Within r2SCAN+rVV10, AgTaSb2S6 [Cc] is found to have a unit cell volume of 1862 Å³ and a number of formula units Z of 8. Mo4S7Se [Cm] was studied in GFN1-xTB (tight binding) (remark: doubtful: it relaxed to a cell whose proportions differ from the given one's by over 8%), where its unit cell volume (24 atoms) equals 437.1 Å³ and its volume per atom equals 18.21 Å³. Within DFT (LDA), MgZnO2 [P4/mmm] is found to have a unit cell volume of 36.74 Å³, a number of atoms in the cell of 4 and a volume per atom of 9.186 Å³. tin disulfide (SnS2) [Fd-3m] was studied in DFT (r2SCAN), where its unit cell volume equals 1137 Å³ and its number of atoms in the cell equals 48. SnGeO4 [I-4m2] was studied in MACE-MPA-0 (machine-learned potential), where its unit cell volume (12 atoms) equals 151.4 Å³ and its volume per atom equals 12.62 Å³. Sn5C4Ge [R3m] was studied in PET-OMAD-S (machine-learned potential) (remark: doubtful: it relaxed to a cell whose proportions differ from the given one's by over 8%), where its unit cell volume (hexagonal axes) equals 537.0 Å³, its number of formula units Z equals 3 and its volume per atom equals 17.90 Å³. hcp Ag [P63/mmc] was studied in PET-OMAD-S (machine-learned potential), where its unit cell volume (2 atoms) equals 33.28 Å³. Li2SO4·H2O [P21] was studied in HSEsol, where its unit cell volume equals 202.4 Å³, its number of formula units Z equals 2 and its volume per atom equals 10.12 Å³. Within PET-OMAD-S (machine-learned potential), CsRbSnI4Br2 [I-4m2] is found to have a unit cell volume of 716.1 Å³, a number of formula units Z of 2 and a volume per atom of 39.78 Å³. Within SevenNet-0 (machine-learned potential), Cd2AsBr [P3m1] is found to have a unit cell volume (Z = 1) of 133.8 Å³. Sc5Hf3O9N3 [R-3] was studied in hybrid DFT (HSE06), where its unit cell volume (hexagonal axes) equals 1464 Å³ and its number of atoms in the cell equals 120. Within SevenNet-0 (machine-learned potential), Mo10CuRhAl4 [I-42m] is found to have a unit cell volume (32 atoms) of 486.8 Å³. KAgCoCl6 [C2] was studied in r2SCAN+U+rVV10, where its unit cell volume (18 atoms) equals 476.1 Å³. Sr3Cu2Sc2O5S2 [I4/mmm] was studied in DFT-PBE, where its unit cell volume equals 437.9 Å³ and its number of atoms in the cell equals 28. TaRhTe4 [Pmn21] was studied in r2SCAN+D4, where its unit cell volume (24 atoms) equals 644.4 Å³. Within TPSS, rock-salt zinc selenide is found to have a unit cell volume of 151.2 Å³ and a number of atoms in the cell of 8. Within r2SCAN+rVV10, Co4P4Se3S [R3] is found to have a unit cell volume (hexagonal axes) of 505.9 Å³ and a number of formula units Z of 3. Cs4SSe [R-3m] was studied in PET-OMAD-S (machine-learned potential), where its unit cell volume (hexagonal axes) equals 808.1 Å³, its number of formula units Z equals 3 and its volume per atom equals 44.90 Å³. LaPt2Ga4 [I4/mmm] was studied in r2SCAN+rVV10, where its unit cell volume equals 570.9 Å³, its number of atoms in the cell equals 28 and its volume per atom equals 20.39 Å³. Within DFT (r2SCAN), TaNbRu4Co2 [I4/mmm] is found to have a unit cell volume of 217.9 Å³, a number of atoms in the cell of 16 and a volume per atom of 13.62 Å³. YInAlN3 [P21] was studied in MACE-MPA-0 (machine-learned potential), where its unit cell volume (12 atoms) equals 174.8 Å³. Within DFT (r2SCAN), Mg2UNb3N6 [C2/m] is found to have a unit cell volume of 267.8 Å³ and a number of formula units Z of 2. Within r2SCAN+rVV10, Ni3Ga2Sb4 [P4/mmm] is found to have a unit cell volume of 172.0 Å³, a number of formula units Z of 1 and a volume per atom of 19.11 Å³. Within DFT (r2SCAN), RbBe3FeF9 [P-6] is found to have a unit cell volume (14 atoms) of 192.5 Å³.